First-principles data

Formula & Symmetry & Functional & Result \\
\hline
SnSi2O5 & P4/mnc & r2SCAN+rVV10 & unit cell volume (64 atoms) 1199 Å³ \\
Ga3Al2N4As & No. 8 & DFT (PBEsol) & unit cell volume (Z = 2) 253.6 Å³ \\
wurtzite indium(III) arsenide & - & PET-OMat-S (machine-learned potential) & unit cell volume 118.8 Å³; number of formula units Z 2; volume per atom 29.69 Å³ \\
InScN2 & No. 156 & PET-MAD-S 1.6 (machine-learned potential) & unit cell volume 59.86 Å³; number of atoms in the cell 4 \\
triuranium silicide (U3Si) & No. 139 & r2SCAN+SOC & unit cell volume (Z = 4) 305.2 Å³ \\
Zn3Ni3(AsO4)4 & No. 14 & r2SCAN+U & unit cell volume (52 atoms) 623.0 Å³; volume per atom 11.98 Å³ \\
La3Y3Zn3AlSn2 & No. 44 & r2SCAN meta-GGA & unit cell volume 630.1 Å³; number of formula units Z 2; volume per atom 26.25 Å³ \\
cadmium arsenide (Cd3As2) & No. 206 & r2SCAN+rVV10 & unit cell volume (Z = 16) 2041 Å³ \\
Dy6Fe16In6Al & No. 225 & DFT (PBE) & unit cell volume 2018 Å³; number of atoms in the cell 116 \\
InAl3Ga2N6 & No. 8 & PBE+D3(BJ) & unit cell volume (24 atoms) 280.2 Å³ \\
rhombohedral gallium trifluoride & - & DFT-LDA & unit cell volume (hexagonal axes, 24 atoms) 253.8 Å³ \\
Ta3Co2Cu & No. 164 & r2SCAN meta-GGA & unit cell volume 85.27 Å³; number of atoms in the cell 6; volume per atom 14.21 Å³ \\
Cs2RhNp2Se6 & No. 2 & r2SCAN+rVV10 & unit cell volume 351.8 Å³; number of formula units Z 1 \\
H4CrNBr3 & No. 173 & PET-OMat-S (machine-learned potential) & unit cell volume (Z = 2) 327.5 Å³; volume per atom 18.20 Å³ \\
SrAl2NbO6 & No. 121 & DFT (PBEsol) & unit cell volume 198.9 Å³; number of formula units Z 2; volume per atom 9.944 Å³ \\
Tl2ScNpS4 & No. 10 & r2SCAN+rVV10 & unit cell volume 199.6 Å³; number of atoms in the cell 8 \\
Pd3Cu3Sn2 & No. 160 & PET-OMat-S (machine-learned potential) & unit cell volume (hexagonal axes) 373.8 Å³; number of formula units Z 3; volume per atom 15.58 Å³ \\
Ce2N2S & No. 164 & r2SCAN meta-GGA & unit cell volume (5 atoms) 88.95 Å³; volume per atom 17.79 Å³ \\
ZrTi2O5 & No. 36 & r2SCAN+U & unit cell volume (Z = 4) 411.8 Å³; volume per atom 12.87 Å³ \\
Li2LuYO4 & No. 26 & HSE06 hybrid DFT & unit cell volume 192.3 Å³; number of formula units Z 2; volume per atom 12.02 Å³ \\
LiAcPH & No. 129 & SevenNet-0 (machine-learned potential) & unit cell volume (8 atoms) 144.6 Å³; volume per atom 18.07 Å³ \\
In2Sb4Se4Te5 & No. 8 & r2SCAN+D3(BJ) & unit cell volume 898.4 Å³; number of atoms in the cell 30 \\
MnFe2Al3 & Cmmm & DFT (PBEsol) & unit cell volume 148.7 Å³; number of atoms in the cell 12 \\
CuH4WNTe4 & No. 82 & rev-vdW-DF2 & unit cell volume 452.3 Å³; number of atoms in the cell 22; volume per atom 20.56 Å³ \\
Ti2NbN3 & No. 12 & DFT-LDA & unit cell volume 228.5 Å³; number of formula units Z 4 \\
Sr4CoFeN4 & No. 11 & r2SCAN meta-GGA & unit cell volume 369.4 Å³; number of formula units Z 2 \\
MgHgSeTe & No. 25 & PET-MAD-S 1.6 (machine-learned potential) & unit cell volume (4 atoms) 124.8 Å³ \\
GeTeSe & No. 88 & r2SCAN+rVV10 & unit cell volume 1781 Å³; number of formula units Z 16 \\
La3Y2Ta2O12 & No. 8 & SevenNet-l3i5 (machine-learned potential) & unit cell volume 568.3 Å³; number of atoms in the cell 38 \\
Pt2CdCu & No. 123 & PBEsol+SOC & unit cell volume (Z = 1) 59.69 Å³; volume per atom 14.92 Å³ \\
SiPF7 & No. 198 & r2SCAN meta-GGA & unit cell volume (36 atoms) 571.3 Å³ \\
GaAlN2 & No. 166 & r2SCAN meta-GGA & unit cell volume (hexagonal axes) 211.7 Å³; number of formula units Z 6 \\